Simulation summary

rhombohedral KRhSSe (R3m, no. 160) | LDA | volume of the unit cell (hexagonal axes) 244.9 Å³ | number of formula units Z 3
hexagonal PdInBi (P6_3mc, no. 186) | PBEsol | volume of the unit cell (Z = 2) 142.9 Å³ | volume per atom 23.82 Å³
tetragonal SrTiO3 (P4mm, no. 99) | SevenNet-0 (machine-learned potential) | volume of the unit cell (5 atoms) 61.80 Å³
CdGeTeO6 (P312) | SevenNet-l3i5 (machine-learned potential) | volume of the unit cell 113.1 Å³ | number of atoms in the cell 9
Ba2IrAu (R3m) | LDA | volume of the unit cell (hexagonal axes) 413.5 Å³ | number of formula units Z 3
cubic Ru3Sn7 (Im-3m, no. 229) | B3LYP | volume of the unit cell 862.0 Å³ | number of formula units Z 4
Li8GdO6 (R-3) | r²SCAN | volume of the unit cell (hexagonal axes, Z = 3) 430.2 Å³
tetragonal Ca4AsBiO (I4mm, no. 107) | r²SCAN | volume of the unit cell 347.8 Å³ | number of atoms in the cell 14
trigonal FeCoO2 (P3m1, no. 156) | PBEsol | volume of the unit cell 112.2 Å³ | number of atoms in the cell 12
monoclinic TiV2SnS8 (P2/m, no. 10) | HSE06+D3(BJ) | volume of the unit cell 219.0 Å³ | number of atoms in the cell 12
rhombohedral Ru3PtGa4 (R-3m, no. 166) | SevenNet-l3i5 (machine-learned potential) | volume of the unit cell (hexagonal axes) 341.7 Å³ | number of atoms in the cell 24
orthorhombic SiC (Pbca, no. 61) | r²SCAN | volume of the unit cell 832.8 Å³ | number of atoms in the cell 80
orthorhombic Co2Cu5Al (Pmm2, no. 25) | MACE-MPA-0 (machine-learned potential) | volume of the unit cell (8 atoms) 94.30 Å³ | volume per atom 11.79 Å³
trigonal CaBe5P4 (P-3m1, no. 164) | LDA | volume of the unit cell (10 atoms) 134.0 Å³
orthorhombic Rb3CoSe3 (Cmce, no. 64) | r²SCAN+rVV10 | volume of the unit cell 1874 Å³ | number of atoms in the cell 56
cubic TiW (Fd-3m, no. 227) | PBEsol | volume of the unit cell (Z = 8) 250.7 Å³
ZnAlSbTe (R3m) | PET-OMAD-S+D3(BJ) (machine-learned potential) | volume of the unit cell (hexagonal axes) 331.0 Å³ | number of formula units Z 3
cotunnite-type SnCl2 | r²SCAN | volume of the unit cell 333.6 Å³ | number of formula units Z 4 | volume per atom 27.80 Å³
Ta3Ru2Al (P4/mmm) | PBEsol | volume of the unit cell (Z = 1) 95.91 Å³
tetragonal Cd2SnGeAs4 (I-42m, no. 121) | LDA | volume of the unit cell (16 atoms) 412.6 Å³
Ir4Co (I4/m) | PBEsol | volume of the unit cell 133.7 Å³ | number of atoms in the cell 10 | volume per atom 13.37 Å³
orthorhombic ZnSiAs2 (Pna2_1, no. 33) | r²SCAN | volume of the unit cell 343.7 Å³ | number of formula units Z 4
monoclinic CuZnAl2GeSi2BN8 (P2, no. 3) | HSE06 | volume of the unit cell (16 atoms) 153.8 Å³
monoclinic Ca3Sn2PbSe6 (C2/m, no. 12) | r²SCAN | volume of the unit cell (24 atoms) 652.8 Å³
tetragonal YAu2 (I4/mmm, no. 139) | PET-MAD-S 1.6 (machine-learned potential) | volume of the unit cell (Z = 2) 126.2 Å³
hexagonal ScCoSi (P-62m, no. 189) | PBEsol | volume of the unit cell (9 atoms) 126.6 Å³
orthorhombic TiVC2 (Pmmm, no. 47) | PBE | volume of the unit cell (4 atoms) 40.09 Å³ | volume per atom 10.02 Å³
orthorhombic LuBiSe3 (Cmc2_1, no. 36) | vdW-DF3-opt2 | volume of the unit cell (Z = 4) 552.2 Å³
hexagonal Th3PdAl5 (P-62m, no. 189) | r²SCAN | volume of the unit cell (Z = 1) 200.3 Å³
tetragonal FeGa3 (P4_2/mnm, no. 136) | PBEsol | volume of the unit cell 249.3 Å³ | number of atoms in the cell 16 | volume per atom 15.58 Å³
monoclinic CsCuHfSe3 (P2_1/m, no. 11) | HSE06 | volume of the unit cell 335.8 Å³ | number of formula units Z 2
monoclinic CuCdInS3 (Cm, no. 8) | LDA | volume of the unit cell (Z = 2) 259.4 Å³